Ga2Pd2Sm in I4/mmm was studied in r²SCAN, where its ΔSC (no 4f moments) equals 0.21 meV, its superconducting gap spread without 4f moments equals 46 %, its superconducting penetration depth λL (4f moments omitted) equals 45 nm, its coherence length ξ neglecting 4f moments equals 370 nm, its electronic heat capacity coefficient renormalised by electron-phonon coupling equals 12 mJ/(K² mol of formula units) and its sum of the spin-up and spin-down DOS at the Fermi energy equals 0.64 per eV per atom.

Pt3Pr7 in P63mc was studied in r²SCAN, where its ΔSC (no 4f moments) equals 0.25 meV, its superconducting gap spread without 4f moments equals 15 %, its superconducting penetration depth λL (4f moments omitted) equals 140 nm, its coherence length ξ neglecting 4f moments equals 110 nm, its electronic heat capacity coefficient renormalised by electron-phonon coupling equals 34 mJ/(K² mol of formula units) and its sum of the spin-up and spin-down DOS at the Fermi energy equals 0.87 per eV per atom.